Calculated properties

According to r²SCAN, Pd₅SnAs (space group P4/mmm) has a unit-cell volume (7 atoms) of 113.7 Å³ and a volume per atom of 16.24 Å³.